First-principles data

Formula; Symmetry; Functional; Cell volume (hexagonal axes) [Å³]; Number of formula units Z; Volume per atom [Å³]
Bi1 Na2 Se4 Tl1; #166; r2SCAN; 627.6; 3; 26.15